Calculated properties

Within r²SCAN+D4, trigonal Sb₂Te₃ (antimony telluride) [P3̄m1] is found to have a volume of the conventional unit cell (5 atoms) of 168.2 Å³. tetragonal V₂GaSn [I4/mcm] was studied in r²SCAN, where its volume of the unit cell equals 552.6 Å³ and its number of formula units Z equals 8. cubic MnIn₃As₄ [P4̄3m] was studied in PBE, where its volume of the conventional unit cell (Z = 1) equals 222.2 Å³. Within r²SCAN, tetragonal Ta₁₉C₂₀ [I4/m] is found to have a volume of the unit cell of 883.7 Å³ and a number of atoms in the cell of 78. hexagonal ScHfSi [P6₃/mmc] was studied in PBEsol, where its unit cell volume equals 107.7 Å³ and its number of formula units Z equals 2. Within PET-OMAD-S (machine-learned potential), orthorhombic Zn₄SSe₂Te [Amm2] is found to have a cell volume V of 366.7 Å³, a number of formula units Z of 2 and a volume per atom of 22.92 Å³. Within HSE06, orthorhombic In₄Sn₃Pb [C222] is found to have a volume of the conventional unit cell of 440.9 Å³, a number of atoms in the cell of 16 and a volume per atom of 27.56 Å³. monoclinic C₁₈H₁₀S₂ [P2₁/c] was studied in HSE06+D3(BJ), where its cell volume (60 atoms) equals 617.9 Å³ and its volume per atom equals 10.30 Å³.